{"formula": "SrIrZnSn2", "sg": "P4/nmm", "xc": "r²SCAN", "E_hull [meV per atom]": 33, "atomization energy per atom [eV per atom]": 3.88, "N(E_F) [per eV per atom]": 0.42, "bare electronic specific heat coefficient γ [mJ/(mol K²)]": 4.90, "calculated density [g cm⁻³]": 8.28, "ΔE_f with SOC [eV per atom]": -0.485}
{"formula": "tetragonal Ga2VNb2", "sg": "P4/mbm", "xc": "r²SCAN", "E_hull [meV per atom]": 51, "atomization energy per atom [eV per atom]": 4.99, "N(E_F) [per eV per atom]": 0.44, "bare electronic specific heat coefficient γ [mJ/(mol K²)]": 5.20, "calculated density [g cm⁻³]": 7.82}
{"formula": "Cu4Zn5Ga", "sg": "C2/m", "xc": "r²SCAN", "E_hull [meV per atom]": 68, "atomization energy per atom [eV per atom]": 2.63, "N(E_F) [per eV per atom]": 0.27, "bare electronic specific heat coefficient γ [mJ/(mol K²)]": 6.3, "calculated density [g cm⁻³]": 7.88}
{"formula": "trigonal Pd6Ca2Ge", "sg": "P-3m1", "xc": "r²SCAN", "E_hull [meV per atom]": 54, "atomization energy per atom [eV per atom]": 4.27, "N(E_F) [per eV per atom]": 0.29, "bare electronic specific heat coefficient γ [mJ/(mol K²)]": 6.12, "calculated density [g cm⁻³]": 8.16}
{"formula": "orthorhombic AgRhLa3", "sg": "Cmcm", "xc": "r²SCAN", "E_hull [meV per atom]": 32, "atomization energy per atom [eV per atom]": 4.47, "N(E_F) [per eV per atom]": 1.11, "bare electronic specific heat coefficient γ [mJ/(mol K²)]": 13.05, "calculated density [g cm⁻³]": 7.12}
{"formula": "LaPd4As2", "sg": "P42/mnm", "xc": "r²SCAN", "E_hull [meV per atom]": 0.0, "atomization energy per atom [eV per atom]": 4.55, "N(E_F) [per eV per atom]": 0.60, "bare electronic specific heat coefficient γ [mJ/(mol K²)]": 9.94, "calculated density [g cm⁻³]": 9.50}
{"formula": "monoclinic CuNiZr2", "sg": "Pm", "xc": "r²SCAN", "E_hull [meV per atom]": 32, "atomization energy per atom [eV per atom]": 5.26, "N(E_F) [per eV per atom]": 0.82, "bare electronic specific heat coefficient γ [mJ/(mol K²)]": 7.72, "calculated density [g cm⁻³]": 7.43}
{"formula": "hexagonal Co3TaB2", "sg": "P6/mmm", "xc": "r²SCAN", "E_hull [meV per atom]": 93, "atomization energy per atom [eV per atom]": 6.08, "N(E_F) [per eV per atom]": 0.45, "bare electronic specific heat coefficient γ [mJ/(mol K²)]": 6.42, "calculated density [g cm⁻³]": 10.88, "ΔE_f with SOC [eV per atom]": -0.326}
{"formula": "cubic Zn2Ca6N", "sg": "Fm-3m", "xc": "r²SCAN", "E_hull [meV per atom]": 33, "atomization energy per atom [eV per atom]": 2.63, "N(E_F) [per eV per atom]": 0.60, "bare electronic specific heat coefficient γ [mJ/(mol K²)]": 12.78, "calculated density [g cm⁻³]": 2.61}
{"formula": "monoclinic In2Cd2HgBr6", "sg": "P2/m", "xc": "r2SCAN+rVV10", "E_hull [meV per atom]": 51, "atomization energy per atom [eV per atom]": 2.39, "N(E_F) [per eV per atom]": 0.03, "bare electronic specific heat coefficient γ [mJ/(mol K²)]": 0.9, "calculated density [g cm⁻³]": 5.91, "ΔE_f with SOC [eV per atom]": -0.785}
{"formula": "orthorhombic Zn3YbO4", "sg": "Cmmm", "xc": "r²SCAN", "E_hull [meV per atom]": 220, "atomization energy per atom [eV per atom]": 4.11, "N(E_F) [per eV per atom]": 0.50, "bare electronic specific heat coefficient γ [mJ/(mol K²)]": 9.44, "calculated density [g cm⁻³]": 8.18, "ΔE_f with SOC [eV per atom]": -1.890}
{"formula": "orthorhombic Al15Pt6Sc2", "sg": "Cmcm", "xc": "r²SCAN", "E_hull [meV per atom]": 0.0, "atomization energy per atom [eV per atom]": 5.13, "N(E_F) [per eV per atom]": 0.30, "bare electronic specific heat coefficient γ [mJ/(mol K²)]": 16.3, "calculated density [g cm⁻³]": 7.24, "ΔE_f with SOC [eV per atom]": -0.957}
{"formula": "orthorhombic Zn4AuRh", "sg": "Immm", "xc": "r²SCAN", "E_hull [meV per atom]": 73, "atomization energy per atom [eV per atom]": 2.72, "N(E_F) [per eV per atom]": 0.23, "bare electronic specific heat coefficient γ [mJ/(mol K²)]": 3.30, "calculated density [g cm⁻³]": 10.96, "ΔE_f with SOC [eV per atom]": -0.267}
{"formula": "orthorhombic Ti4C2Se", "sg": "Cmcm", "xc": "r²SCAN", "E_hull [meV per atom]": 50, "atomization energy per atom [eV per atom]": 6.20, "N(E_F) [per eV per atom]": 0.59, "bare electronic specific heat coefficient γ [mJ/(mol K²)]": 9.80, "calculated density [g cm⁻³]": 5.41}
{"formula": "Zr4SnSb7", "sg": "Pm", "xc": "r²SCAN", "E_hull [meV per atom]": 0.0, "atomization energy per atom [eV per atom]": 4.28, "N(E_F) [per eV per atom]": 0.27, "bare electronic specific heat coefficient γ [mJ/(mol K²)]": 7.6, "calculated density [g cm⁻³]": 7.65, "ΔE_f with SOC [eV per atom]": -0.623}
{"formula": "hexagonal TiHfCAs", "sg": "P-6m2", "xc": "r²SCAN", "E_hull [meV per atom]": 48, "atomization energy per atom [eV per atom]": 6.41, "N(E_F) [per eV per atom]": 0.63, "bare electronic specific heat coefficient γ [mJ/(mol K²)]": 5.92, "calculated density [g cm⁻³]": 8.91, "ΔE_f with SOC [eV per atom]": -1.028}
{"formula": "trigonal Sn23Rh6Y7", "sg": "P-3m1", "xc": "r²SCAN", "E_hull [meV per atom]": 0.0, "atomization energy per atom [eV per atom]": 4.40, "N(E_F) [per eV per atom]": 0.20, "bare electronic specific heat coefficient γ [mJ/(mol K²)]": 16.9, "calculated density [g cm⁻³]": 7.88, "ΔE_f with SOC [eV per atom]": -0.611}
{"formula": "orthorhombic Co2ScSiC", "sg": "Cmcm", "xc": "r²SCAN", "E_hull [meV per atom]": 0.0, "atomization energy per atom [eV per atom]": 5.69, "N(E_F) [per eV per atom]": 0.30, "bare electronic specific heat coefficient γ [mJ/(mol K²)]": 3.50, "calculated density [g cm⁻³]": 5.68}
{"formula": "Y6Ge2AsS3", "sg": "C2/m", "xc": "r²SCAN", "E_hull [meV per atom]": 16, "atomization energy per atom [eV per atom]": 5.52, "N(E_F) [per eV per atom]": 0.17, "bare electronic specific heat coefficient γ [mJ/(mol K²)]": 4.9, "calculated density [g cm⁻³]": 5.02}
{"formula": "rhombohedral RhYGe2", "sg": "R-3m", "xc": "r²SCAN", "E_hull [meV per atom]": 76, "atomization energy per atom [eV per atom]": 5.15, "N(E_F) [per eV per atom]": 0.42, "bare electronic specific heat coefficient γ [mJ/(mol K²)]": 3.92, "calculated density [g cm⁻³]": 7.53}
{"formula": "tetragonal GaMg2Sc", "sg": "P4/mmm", "xc": "r²SCAN", "E_hull [meV per atom]": 63, "atomization energy per atom [eV per atom]": 2.87, "N(E_F) [per eV per atom]": 0.46, "bare electronic specific heat coefficient γ [mJ/(mol K²)]": 4.36, "calculated density [g cm⁻³]": 3.41}
{"formula": "tetragonal SnLaSr2O", "sg": "P4/mmm", "xc": "r2SCAN+rVV10", "E_hull [meV per atom]": 76, "atomization energy per atom [eV per atom]": 4.55, "N(E_F) [per eV per atom]": 0.47, "bare electronic specific heat coefficient γ [mJ/(mol K²)]": 5.50, "calculated density [g cm⁻³]": 5.68, "ΔE_f with SOC [eV per atom]": -1.662}
{"formula": "tetragonal InRh2CoB", "sg": "P4/mmm", "xc": "r²SCAN", "E_hull [meV per atom]": 68, "atomization energy per atom [eV per atom]": 5.15, "N(E_F) [per eV per atom]": 0.38, "bare electronic specific heat coefficient γ [mJ/(mol K²)]": 4.50, "calculated density [g cm⁻³]": 9.76}
{"formula": "Hf4AlC2Se", "sg": "P-6m2", "xc": "r²SCAN", "E_hull [meV per atom]": 24, "atomization energy per atom [eV per atom]": 6.88, "N(E_F) [per eV per atom]": 0.17, "bare electronic specific heat coefficient γ [mJ/(mol K²)]": 3.20, "calculated density [g cm⁻³]": 10.8, "ΔE_f with SOC [eV per atom]": -1.026}